First-principles data

| formula | space group | system | theory | remark | lattice thermal conductivity along the a axis within a single 100 nm grain [W/(m K)] | phonon thermal conductivity in the b direction inside one 100 nm grain [W/(m K)] | lattice contribution to the thermal conductivity along c within one grain of size 100 nm [W/(m K)] |
|---|---|---|---|---|---|---|---|
| TlScSe2 | R-3m | at 300 K | r²SCAN+rVV10 | - | 1.6 | 1.6 | 0.78 |
| Co<sub>2</sub>O(PO<sub>4</sub>) | C2/c | at 600 kelvin | r²SCAN+U | - | 3.5 | 3.2 | 2.8 |
| Ba<sub>3</sub>MgIr<sub>2</sub>O<sub>9</sub> | P-3m1 | at 600 kelvin | r2SCAN | metallic, and in good metals electrons carry most of the heat; the lattice part leaves out scattering by electrons, so may be too high | 2.6 | 2.6 | 2.2 |
| La<sub>2</sub>O<sub>2</sub>Se | P6<sub>3</sub>/mmc | at 300 kelvin | r2SCAN | - | 6.5 | 6.5 | 4.0 |
| Cu<sub>2</sub>GaBS<sub>4</sub> | I-4 | at 600 kelvin | r2SCAN | - | 2.1 | 2.1 | 2.0 |
| NiTi<sub>4</sub>(PO<sub>4</sub>)<sub>6</sub> | R-3 | at 600 kelvin | r²SCAN+U | - | 1.8 | 1.8 | 1.5 |
| MgNiGeO<sub>4</sub> | Imma | at 600 kelvin | r²SCAN+U | - | 8.1 | 9.7 | 8.0 |
| Ba<sub>2</sub>Mg<sub>2</sub>As<sub>2</sub>O | P6<sub>3</sub>/mmc | at 600 kelvin | r²SCAN+rVV10 | - | 1.6 | 1.6 | 1.2 |
| γ-GeSe | - | at 600 kelvin | r²SCAN+rVV10 | - | 3.0 | 3.0 | 0.27 |
| paramontroseite VO2 | Pnma | at 600 K | r²SCAN+U | - | 4.0 | 7.0 | 2.5 |
| Cu<sub>2</sub>ScCrO<sub>4</sub> | P-3m1 | at 600 kelvin | r²SCAN+U | - | 8.3 | 8.3 | 11 |
| manganese carbonate | P2/c | calculated at 600 K | r²SCAN+U | - | 2.1 | 1.9 | 1.9 |
| MnPt3O8 | R-3m | at 600 K | r²SCAN+rVV10 | - | 29 | 29 | 1.5 |
| Ce2AuP2O | P-1 | at 300 K | r2SCAN | - | 2.9 | 1.5 | 1.3 |
| Cs<sub>2</sub>Mn<sub>3</sub>S<sub>4</sub> | Ibam | at 300 kelvin | r²SCAN+rVV10 | - | 1.8 | 1.5 | 0.96 |
| SrVO<sub>2</sub>(PO<sub>4</sub>) | P2<sub>1</sub>/c | at 600 kelvin | r2SCAN | - | 1.0 | 1.4 | 1.4 |
| TbCrTeO<sub>6</sub> | P-31c | at 300 kelvin | r²SCAN+U | - | 7.5 | 7.5 | 6.0 |
| LuCuS<sub>2</sub> | P3m1 | at 300 kelvin | r2SCAN | - | 3.4 | 3.4 | 1.9 |
| SrCu<sub>2</sub>O<sub>3</sub> | Cmmm | at 300 kelvin | r2SCAN | - | 8.8 | 5.3 | 3.1 |
| Ga<sub>4</sub>SnS<sub>7</sub> | Pc | at 300 kelvin | r2SCAN | - | 1.0 | 0.64 | 0.73 |
| Li<sub>5</sub>NBr<sub>2</sub> | Immm | at 300 kelvin | r2SCAN | - | 2.4 | 1.4 | 1.3 |
| CaBi<sub>2</sub>SnO<sub>8</sub> | Cmmm | at 600 kelvin | r2SCAN | - | 4.2 | 3.0 | 4.7 |
| Rb<sub>2</sub>Ti(IO<sub>3</sub>)<sub>6</sub> | R-3 | at 300 kelvin | r2SCAN | - | 1.0 | 1.0 | 1.1 |
| CsZn4(BO3)3 | P2/c | calculated at 300 K | r2SCAN | - | 1.2 | 1.8 | 1.1 |